DFT results

2D heterostructure LaOBr/GaSe; r²SCAN+rVV10 with HSE06 band edges (remark: this method failed a lab check: barrier for holes); valence band lineup (GaSe measured from LaOBr) 1.59 eV
2D heterostructure CdPSe3/PtSe2; r²SCAN+rVV10 with HSE06 band edges (remark: this method failed a lab check: barrier for holes); valence band lineup (PtSe2 measured from CdPSe3) 0.429 eV
2D heterostructure PtTeSe/WS2; r²SCAN+rVV10 with HSE06 band edges (remark: this method failed a lab check: barrier for holes); valence band lineup (WS2 measured from PtTeSe) -0.206 eV
2D heterostructure PtSSe/WSeS; r²SCAN+rVV10 with HSE06 band edges (remark: this method failed a lab check: barrier for holes); valence band lineup (WSeS measured from PtSSe) 0.119 eV
MoSe2 on In2Se3-up; r²SCAN+rVV10 with HSE06 band edges (remark: this method failed a lab check: barrier for holes); valence band lineup (In2Se3-up measured from MoSe2) -1.12 eV
2D heterostructure WSTe/GeBi2Te4; r²SCAN+rVV10 with HSE06 band edges (remark: unreliable, as it has next to no gap; this method failed a lab check: barrier for holes); valence band lineup (GeBi2Te4 measured from WSTe) -0.654 eV
In2Se3-oct on MoTe2; r²SCAN+rVV10 with HSE06 band edges (remark: unreliable, as it has next to no gap; this method failed a lab check: barrier for holes); valence band lineup (MoTe2 measured from In2Se3-oct) 1.288 eV